Simulation summary

With Boltzmann equation in r²SCAN+rVV10, we obtain for In₅SnAs₃Te (P1, no. 1) (remark: without scattering by electrons) a max-to-min anisotropy ratio of the phonon thermal conductivity at 300 K from r²SCAN BTE calculations of 1.04, a 300 K lattice thermal conductivity (LTC) in the lowest-κ direction from r2SCAN Boltzmann transport calculations of 6.33 W/m-K and a Tr(κL)/3 at 300 K from DFT (r2SCAN) and the Boltzmann transport equation of 6.45 W/m-K.